BaAl₂Se₂Te₂ (No. 66)
functional: DFT (r2SCAN)
unit cell volume: 924.8 Å³
number of atoms in the cell: 28
volume per atom: 33.03 Å³

Si4GeC3 (P-43m)
functional: DFT (r2SCAN)
volume of the unit cell: 101.2 Å³
number of formula units Z: 1

Rb₄AgInH₈ (No. 65)
functional: WC
volume of the conventional unit cell (Z = 2): 615.4 Å³

zincblende magnesium sulfide
functional: TM
cell volume V: 178.9 Å³
number of formula units Z: 4
volume per atom: 22.36 Å³

rock-salt TlBr (Fm-3m)
functional: DFT (r2SCAN)
unit-cell volume: 298.2 Å³
number of formula units Z: 4

WRh (No. 123)
functional: LAK
volume of the conventional unit cell (Z = 1): 30.09 Å³

Mg₂Sc₂Pd (No. 139)
functional: DFT (PBEsol)
unit cell volume: 207.2 Å³
number of atoms in the cell: 10

tantalum pentoxide (No. 55)
functional: DFT (PBEsol)
unit-cell volume (14 atoms): 243.6 Å³

AgCuCdSiTe₄ (No. 82)
functional: HSE06+D3
volume of the conventional unit cell: 452.3 Å³
number of formula units Z: 2

In2Al5Ga3N10 (Pm)
functional: MACE-MPA-0+D3(BJ) (machine-learned potential)
unit cell volume: 189.8 Å³
number of atoms in the cell: 20

1T-PtSe2 (P-3m1)
functional: PBE+D3(BJ)
cell volume: 59.25 Å³
number of atoms in the cell: 3

ZnCSe₃ (No. 167)
functional: DFT (r2SCAN)
unit cell volume (hexagonal axes): 614.4 Å³
number of formula units Z: 6

Mg₂OsRuO₈ (No. 3)
functional: hybrid DFT (HSE06)
volume of the conventional unit cell (12 atoms): 129.2 Å³

germanium monoxide (No. 19)
functional: r2SCAN+rVV10
volume of the unit cell (Z = 8): 237.6 Å³
volume per atom: 14.85 Å³

AgCrZrTe₄ (No. 10)
functional: DFT (PBEsol)
cell volume V (Z = 1): 191.1 Å³

Sr₃Se₂S (No. 164)
functional: r2SCAN+rVV10
conventional cell volume (6 atoms): 175.8 Å³

Ta₃NbMo₂C₂N₄ (No. 38)
functional: DFT (r2SCAN)
unit cell volume (24 atoms): 255.8 Å³

La₂Ag₄ZnGa (No. 166)
functional: DFT (LDA)
unit cell volume (hexagonal axes): 495.0 Å³
number of formula units Z: 3

AgF (I4/mmm)
functional: DFT (PBEsol)
volume of the unit cell (Z = 2): 58.10 Å³

Pt3Co (Pm-3m)
functional: PET-OMat-S (machine-learned potential)
cell volume (4 atoms): 58.52 Å³

NaTlZn₂P₂ (No. 164)
functional: DFT (PBEsol)
volume of the unit cell (Z = 1): 128.2 Å³

Y2O2(O2) (C2/m)
functional: DFT (PBEsol)
unit cell volume (12 atoms): 151.6 Å³

Pt₃Ni₂CuAl₆ (No. 65)
functional: PET-OMat-S (machine-learned potential)
unit-cell volume (24 atoms): 328.6 Å³
volume per atom: 13.69 Å³

Li2HgSiS3Se (Cm)
functional: hybrid DFT (HSE06)
unit-cell volume: 342.0 Å³
number of formula units Z: 2

Hf4PbGeAs6 (I-42m)
functional: hybrid DFT (HSE06)
unit cell volume (24 atoms): 471.4 Å³

hexagonal indium nitride
functional: r2SCAN+rVV10
volume of the unit cell (4 atoms): 62.10 Å³

C₁₂H₁₇NO₄ (No. 2)
functional: r2SCAN+rVV10
unit cell volume: 576.0 Å³
number of atoms in the cell: 68

CsLuS₂ (No. 166)
functional: DFT (PBEsol)
unit-cell volume (hexagonal axes, Z = 3): 321.5 Å³

cubic lithium bismuthide
functional: DFT (PBE)
unit cell volume: 304.1 Å³
number of formula units Z: 4

Ag₃Au₅ (No. 38)
functional: EAM (force field)
unit cell volume: 269.7 Å³
number of atoms in the cell: 16

ZnRe₂O₈·4H₂O (No. 2)
functional: r2SCAN+rVV10
unit cell volume (Z = 1): 251.8 Å³

SmAgAuGa2 (P4/nmm)
functional: hybrid DFT (HSE06)
cell volume V (10 atoms): 217.5 Å³